With r2SCAN+rVV10, harmonic, we obtain for Ba2La2Se5 (Cmcm) an ω_upper/ω_lower of the lowest phonon gap (r2SCAN+vdW, 1 for no gap) of 1, a ZPVE (r²SCAN) of 20.2 meV per atom and a r2SCAN phonon entropy Sph(298 K) of 392.4 J/(mol K).